Calculated properties

r2SCAN run on VPtO4 (Cmmm, No. 65) finished: cell volume V (12 atoms) = 124.1 Å³
PBEsol0+SOC run on Sn2Nb3TaO12 (P1, No. 1) finished: cell volume V = 227.0 Å³, number of formula units Z = 1